Calculated properties

Tl2BaSn2S4 in #12; r2SCAN+rVV10; computed band gap: 0.66 eV
Sr2AgHgBi2 in P3m1, +1.5% biaxial strain in the (0001) plane, other dimensions held; r2SCAN+rVV10+SOC; computed band gap: 0.00 eV
Na3Ag3CuF8 in #12; hybrid DFT (HSE06); computed band gap: 3.50 eV
TlIrBr6 in #12; hybrid DFT (HSE06); computed band gap: 1.52 eV
LiNbO2 in P63/mmc; hybrid DFT (HSE06); computed band gap: 2.44 eV
TlEu(CO3)2 in #15; hybrid DFT (HSE06); computed band gap: 2.16 eV
CuFeS4 in #10; hybrid DFT (HSE06); computed band gap: 0.00 eV
C36H26Cl2N2O8 in #2; r2SCAN+rVV10; computed band gap: 2.17 eV
gadolinium indate in #164, superlattice, 2/2 stacking; DSH; computed band gap: 3.47 eV
Ba2RuPtP in #129; r2SCAN+rVV10; computed band gap: 0.00 eV
Ag2MgSnS3Se in #8; hybrid DFT (HSE06); computed band gap: 1.48 eV
nitrogen dioxide in #2, at p = 3 GPa; HSE06+D3; computed band gap: 3.98 eV
Fe2BP3O12 in #176; hybrid DFT (HSE06); computed band gap: 4.11 eV
Pb2Nb2O3(SeO3)4 in #15, using the r²SCAN-relaxed structure; r2SCAN with its own U and V; computed band gap: 3.86 eV; vs experiment: Pb2Nb2O3(SeO3)4 (monoclinic): band gap = 3.15 eV
C2F6Hg2O6S2 in #2, at p = 1.5 GPa; DD-RSH-CAM; computed band gap: 6.68 eV
NaBaTbWO6 in #216; hybrid DFT (HSE06) (remark: 4f levels left out); computed band gap: 3.91 eV